Simulation summary

At the r2SCAN+D4 level, GaInZnS<sub>4</sub> [I-4] shows a volume of 22.1 Å³/atom.
At the r2SCAN+rVV10 level, MnLaBaSe<sub>3</sub> [Cmcm] shows a site moments (La) of -0.09 μB and a site moments (Mn) of 3.90 μB.
According to LDA, W2CrTe4Se2 [P3m1] (no spin) has a computed band gap of 0.00 eV.
According to r2SCAN, AlInMg<sub>2</sub> [I4/mmm] has a mean Bader basin volume (Mg) of 7.4 Å³, a mean Bader basin volume (In) of 36.6 Å³ and a mean Bader basin volume (Al) of 31.5 Å³.
According to r2SCAN, Ni<sub>2</sub>Co<sub>3</sub> [R-3m] has a magnetic moment of 1.39 μB/atom. Measurements on Co0.6Ni0.4 (alloy, Fm-3m) find a saturation moment per atom of 1.33 μB.
At the HSE06 level, Au<sub>3</sub>Zr<sub>2</sub> [P4/nmm] shows a lowest optical phonon at the zone centre (negative if imaginary) of 45.23 cm⁻¹.
According to r2SCAN, Rh<sub>5</sub>HfSc<sub>2</sub>B<sub>2</sub> [P4/mbm] has a volume of 13.9 Å³/atom.
According to HSE06, C<sub>6</sub>H<sub>12</sub>CuN<sub>6</sub>O<sub>10</sub> [P-1] has a sizes of the largest moments within atomic spheres (Cu) of 0.78 μB.
According to r2SCAN+U, AlVAsO6 [P42nm] has a highest phonon frequency of 844 cm-1, a mean phonon frequency of 463 cm-1, a Debye temperature of the mean phonon frequency of 888 K, a widest phonon gap of 0 cm-1, a zero point energy of 86.1 meV/atom and an isochoric specific heat at 298 K of 0.601 J/(g K).
At the r2SCAN+U+rVV10 level, FeLiBr<sub>3</sub> [Ama2] shows a nearest neighbours (Fe–Br) of 2.48 Å and a nearest neighbours (Li–Br) of 2.50 Å.
According to HSE06 with spin–orbit coupling, SrBa<sub>3</sub>Si<sub>2</sub> [Pmc2<sub>1</sub>] has a undoped Seebeck coefficient (300 K) of -158 μV/K, a undoped Seebeck coefficient (600 K) of -140 μV/K and a undoped Seebeck coefficient (900 K) of -162 μV/K.
According to r2SCAN+rVV10, a film of SrGeTeO<sub>6</sub>(11-20) (P312) on GaAs(100) (F-43m) has a work of separation of 1.37 J/m², a shortest distance across of 1.82 Å and an interface dipole of 0.836 eV.
At the HSE06 level, the (N<sub>C</sub>–V<sub>Si</sub>) defect complex in 3C-SiC (remark: v_Si can rearrange into a lower defect) shows a binding energy (positive if they attract) (N_C(+1) + v_Si(0) → N_C–v_Si(+1)) of 0.46 eV, a binding energy (positive if they attract) (N_C(+1) + v_Si(-1) → N_C–v_Si(0)) of 1.76 eV and a binding energy (positive if they attract) (N_C(+1) + v_Si(-1) + e⁻ → N_C–v_Si(-1)) of 2.39 eV.
At the r2SCAN with spin–orbit coupling level, Ra2CdB6O12 [R-3] shows a valence spin splitting of 0.00 meV, a valence spin splitting coefficient α of 0.00 eV Å, a conduction spin splitting of 0.00 meV and a conduction spin splitting coefficient α of 0.00 eV Å.
At the r2SCAN level, Sn<sub>4</sub>ZnPd<sub>3</sub>Sr<sub>2</sub> [P-4m2] shows a nearest neighbours (Pd–Sn) of 2.67 Å, a nearest neighbours (Zn–Sn) of 2.71 Å and a nearest neighbours (Sr–Sn) of 3.49 Å.
At the r2SCAN level, GaAg<sub>2</sub>Mg<sub>3</sub> [P4/mmm] shows a permittivity at 633 nm (ε1) of -29 and a permittivity at 633 nm (ε2) of 16.
At the r2SCAN level, PaCs<sub>2</sub>Se<sub>3</sub> [Cmcm] (remark: the magnetic order is undecided) shows a magnetic moment of 0.00 μB/atom.
According to r2SCAN, Y2PdZn16 [R3m] has a reflectance (450 nm) of 60 %, a reflectance (550 nm) of 55 %, a reflectance (633 nm) of 56 % and a reflectance (650 nm) of 57 %.
At the r2SCAN level, AlZn<sub>2</sub>PtY [Imm2] shows a plasma frequency of 5.91 eV, a rms Fermi velocity of 7.12 ×10⁵ m/s, a resistivity times mean free path of 10.4 ×10⁻¹⁶ Ω m², a lowest plasma frequency of 5.40 eV, a highest plasma frequency of 6.62 eV and a resistivity times mean free path along best axis of 8.51 ×10⁻¹⁶ Ω m².
At the r2SCAN level, Ga<sub>3</sub>ZrSc<sub>2</sub> [Cmmm] shows a volume of 18.7 Å³/atom.
At the r2SCAN+U level, TiPt<sub>2</sub>O<sub>6</sub> [P4<sub>2</sub>/mnm] (temperature: 300) shows a lattice thermal conductivity in its best direction at 300 K by the Boltzmann equation in r2SCAN+U of 36.24 W/(m K), a mean lattice thermal conductivity with one isotope of each element at 300 K by the Boltzmann equation in r2SCAN+U of 30.15 W/(m K), a share of the heat-carrying phonons' scattering that is by four-phonon collisions at 300 K by the Boltzmann equation in r2SCAN+U of 3.8 %, a free path beyond which half of the heat is carried at 300 K by the Boltzmann equation in r2SCAN+U of 85.3 nm, a lattice thermal conductivity along a at 300 K by the Boltzmann equation in r2SCAN+U of 26.64 W/(m K) and a lattice thermal conductivity along b at 300 K by the Boltzmann equation in r2SCAN+U of 26.64 W/(m K).
According to r2SCAN+U, RaPu(PO4)2 [C2/c] has an electrons per atom (filled shells, Pu 6d) of 1.4, a band centre from the valence band top (filled shells, Pu 6d) of -3.76 eV, an electrons per atom (filled shells, Pu 5f) of 4.7, a band centre from the valence band top (filled shells, Pu 5f) of -1.29 eV, an electrons per atom (filled shells, P 3p) of 1.0 and a band centre from the valence band top (filled shells, P 3p) of -4.84 eV.
According to r2SCAN+U, CuFeCm<sub>2</sub>O<sub>6</sub> [P2<sub>1</sub>/c] has a computed band gap of 0.64 eV.
According to HSEsol, Ge<sub>2</sub>Sb<sub>2</sub>Se<sub>5</sub> [Cm] (+1% uniaxial deformation along [100]) (remark: doubtful: the cells may differ in a second way, such as a distortion that only some of them made, so their differences needn't come from the stated change) has a computed smallest direct gap of 0.287 eV.
At the PBEsol level, NiYbC<sub>2</sub> [Amm2] shows a bulk modulus of 146 GPa.
At the HSE06 level, C11H10ClCuN3O2 [P-1] shows a computed least direct gap of 3.03 eV.
According to r2SCAN, AlFe<sub>2</sub>Ca [Pmma] has a unscreened plasma energy of free electrons of 3.92 eV, a least unscreened plasma energy over polarisations of 3.43 eV, a lowest plasmon of 13.35 eV, a plasmonic quality −ε1/ε2 at 633 nm of 0.21, a sunlight absorbed by an opaque piece of 41 % and a daylight through a 10 nm film of 31 %.
At the r2SCAN level, PdTi<sub>3</sub>N [I4/mcm] shows a colour CIELAB (L*) of 75, a colour CIELAB (a*) of 2, a colour CIELAB (b*) of -2 and a colour CIELAB (C*) of 3.
According to r2SCAN, NdPdGa [Pnma] has an electrons per atom (filled shells, Ga 4p) of 2.2 and a band centre from the Fermi level (filled shells, Ga 4p) of -2.32 eV.
According to r2SCAN with spin–orbit coupling, RbH<sub>2</sub>SBr [Pmma] has a valence spin splitting of 0.00 meV, a valence spin splitting coefficient α of 0.00 eV Å, a conduction spin splitting of 0.00 meV and a conduction spin splitting coefficient α of 0.00 eV Å.
At the r2SCAN level, the (Ge<sub>Al</sub>–Hf<sub>Al</sub>) defect complex in α-Al<sub>2</sub>O<sub>3</sub> [R-3c] shows a lowest energy found relative to the nearest pair (charge +2, 3.85 Å apart) of 0.00 eV.
At the r2SCAN+rVV10 level, Sn<sub>4</sub>SeS<sub>3</sub> [Pm] shows a hole density of states mass of 1.4 m_e, an effective density of valence states at 300 K of 4e+19 per cm³ and a distance to the next valence band of 0.25 eV.